Computed values

1. sinoite (Si₂ON₂): r2SCAN bulk modulus divided by modulus of rigidity 1.33, speed of longitudinal sound waves 9.84 km s⁻¹, speed of sound (transverse waves) 6.03 km s⁻¹, mean sound velocity vm 6.65 km s⁻¹, θ_Debye 868 K, minimum lattice thermal conductivity 2.3 W m-1 K-1
2. Rh₂SiAs in Pmc2₁: r2SCAN PDOS(EF) of rhodium 4d orbitals per eV per atom of Rh 0.16, PDOS(EF) of silicon 3p orbitals per eV per atom of Si 0.10, PDOS(EF) of arsenic 4s orbitals per eV per atom of As 0.024, PDOS(EF) of arsenic 4p orbitals per eV per atom of As 0.12
3. CoInGaO₄ in Imma, for T = 600 K: r2SCAN+U median MFP of heat-carrying phonons 72 nm, median vg of heat-carrying phonons 3.3 km s⁻¹, median lifetime of heat-carrying phonons 20 ps
4. Ba₂MgPd₃As₄ in P4̄m2: r2SCAN ρλ product along the least favorable axis 60.3 ×10⁻¹⁶ Ω m²
5. NbNi₉Al₂ in P4/mmm: r2SCAN compression modulus 212 GPa
6. MoMn₄Ga in F4̄3m: r2SCAN optical absorption per unit volume of a small spherical particle in water between 400 and 700 nm 10 μm²/μm³, optical absorption per unit volume of a small spherical particle in water between 700 and 1350 nm 3.0 μm²/μm³
7. NaIrIn₅ in P4/mmm: r2SCAN E_form -0.24 eV/atom
8. BaMgRhGa₂ in P4/mmm: r2SCAN mean imaginary dielectric constant ε₂ due to interband transitions at wavelengths of 800 to 2500 nm 10
9. Sr₂Ca₂MgCdP₄ in Cm, -1% strain applied along the [100] axis: r2SCAN me* 0.37 m_0
10. V₂CGe MAX phase: SevenNet-0 (machine-learned potential) cell volume per atom 11.9 Å³/atom
11. CaP₂ in P2₁/c: HSE06+SOC intrinsic electrical conductivity divided by the relaxation time at 900 K 0.00058 ×10¹⁸ per Ω m s
12. Na₂CoSe₂ in Ibam: r2SCAN maximum atomic magnetic moment μ_max 2.23 μB, saturation magnetization 0.00 T
13. BaZnAl in Cmcm: r2SCAN+rVV10 electric field gradient Vzz at Ba 2.98 ×10²¹ V/m², η of the EFG at Ba 0.76, abs(CQ) for Ba 17.0 MHz, Ba NQR frequency ν_NQR (highest line) 9.28 MHz, electric field gradient Vzz at Zn 2.18 ×10²¹ V/m², η of the EFG at Zn 0.10
14. KNaTe in Pnma: r2SCAN+rVV10 average vibrational frequency of the potassium atoms 102 1/cm, average vibrational frequency of the sodium atoms 152 1/cm, average vibrational frequency of the tellurium atoms 75 1/cm
15. HfTi3N4 in Pm-3m: r2SCAN PDOS(EF) of hafnium 5d orbitals per eV per atom of Hf 0.28, PDOS(EF) of titanium 3d orbitals per eV per atom of Ti 0.83, PDOS(EF) of nitrogen 2p orbitals per eV per atom of N 0.10
16. Ti₂NbRh₂Al₅ in P4/mbm: r2SCAN cell volume per atom 15.6 Å³/atom
17. Mn₃Ni₂ in P4/mmm: r2SCAN total magnetic moment per atom 1.91 μB per atom
18. Ca₂Pd₂Au₅In in P4/mbm: r2SCAN ρλ product along the least favorable axis 20.4 ×10⁻¹⁶ Ω m²
19. Ca₂Sc₂Si₂O in I4/mmm: r2SCAN (remark: without LO-TO splitting) ω_max(Γ) 446 1/cm
20. SrPdAs in P63/mmc: r2SCAN compression modulus 71 GPa
21. La3In2 in Immm: r2SCAN In–In nearest-neighbor distance 2.96 angstrom, La–La nearest-neighbor distance 3.13 angstrom, minimum lanthanum–indium bond distance d_min 3.35 angstrom
22. K2TaWO6 in Fm-3m: r2SCAN lowest of the three principal plasma energies 4.09 eV, second-largest principal plasma energy ħω_p as a fraction of the largest 1, planar-surface αs 47 %, light transmittance τv of a layer of thickness 10 nm under daylight illumination 98 %, quasi-static Q_LSPR (−ε1/ε2) at 633 nm 0.00, reflectance (633 nm) 9 %
23. Sr2AlO4 in I4/mmm: r2SCAN occupation n_3p per Al atom 0.6, aluminum 3p band centre (filled states only, Fermi level at zero) -3.52 eV, occupation n_2p per O atom 5.2, oxygen 2p band centre (filled states only, Fermi level at zero) -1.82 eV
24. SmCrO3 in Pnma, at 600 K: r2SCAN+U intragrain lattice thermal conductivity along a for a grain size of 100 nm 3.1 W m-1 K-1, intragrain lattice thermal conductivity along b for a grain size of 100 nm 3.2 W m-1 K-1, intragranular κ_lat along the c axis (grain size 100 nm) 3.1 W m-1 K-1